First-principles data

crystal; space group; method; conventional cell volume [Å³]; number of formula units Z
Ru4WTa; Cmmm, #65; PBEsol; 179.2; 2